Calculated properties

- Pd5AlSe (P4/mmm, tetragonal): r2SCAN electrons per atom (filled shells, Pd 4d) 9.3, band centre from the Fermi level (filled shells, Pd 4d) -3.25 eV, electrons per atom (filled shells, Al 3p) 1.9, band centre from the Fermi level (filled shells, Al 3p) -4.30 eV, electrons per atom (filled shells, Se 4p) 4.3, band centre from the Fermi level (filled shells, Se 4p) -5.43 eV
- Au3Sn2 (P-3m1, trigonal): r2SCAN electrons per atom (filled shells, Au 5d) 9.7, band centre from the Fermi level (filled shells, Au 5d) -4.90 eV, electrons per atom (filled shells, Sn 5s) 1.7, band centre from the Fermi level (filled shells, Sn 5s) -7.19 eV, electrons per atom (filled shells, Sn 5p) 2.6, band centre from the Fermi level (filled shells, Sn 5p) -3.81 eV
- C11H7Cl2NS (P21, monoclinic): r2SCAN+rVV10 electrons per atom (filled shells, C 2p) 2.7, band centre from the valence band top (filled shells, C 2p) -4.77 eV, electrons per atom (filled shells, H 1s) 0.7, band centre from the valence band top (filled shells, H 1s) -5.70 eV, electrons per atom (filled shells, N 2p) 3.6, band centre from the valence band top (filled shells, N 2p) -3.68 eV
- La2Ni15Au2 (R-3m, rhombohedral): r2SCAN electrons per atom (filled shells, Au 5d) 9.6, band centre from the Fermi level (filled shells, Au 5d) -5.37 eV
- SrTiV2O8 (C2/m, monoclinic): r2SCAN electrons per atom (filled shells, Ti 3d) 1.9, band centre from the valence band top (filled shells, Ti 3d) -3.29 eV, electrons per atom (filled shells, V 3d) 2.9, band centre from the valence band top (filled shells, V 3d) -3.05 eV, electrons per atom (filled shells, O 2p) 4.8, band centre from the valence band top (filled shells, O 2p) -2.06 eV
- TlTiF5 (Imma): r2SCAN electrons per atom (filled shells, F 2p) 5.5, band centre from the valence band top (filled shells, F 2p) -3.04 eV
- NbPd6Sn (P4/mmm, tetragonal): r2SCAN electrons per atom (filled shells, Nb 4d) 3.9, band centre from the Fermi level (filled shells, Nb 4d) -3.63 eV, electrons per atom (filled shells, Pd 4d) 9.3, band centre from the Fermi level (filled shells, Pd 4d) -3.56 eV, electrons per atom (filled shells, Sn 5s) 1.4, band centre from the Fermi level (filled shells, Sn 5s) -8.08 eV
- Cs3PaCl7 (Cm, monoclinic): r2SCAN+rVV10 electrons per atom (filled shells, Cs 5p) 6.0, band centre from the valence band top (filled shells, Cs 5p) -8.68 eV, electrons per atom (filled shells, Pa 6d) 2.1, electrons per atom (filled shells, Pa 5f) 1.8, band centre from the valence band top (filled shells, Pa 5f) -1.55 eV, electrons per atom (filled shells, Cl 3p) 5.5